Computed values

Q: What does r²SCAN give for triclinic barium copper fluoride (Ba2Cu2F7) in P-1, no. 2?
A: The calculated smallest direct gap is 0.24 eV.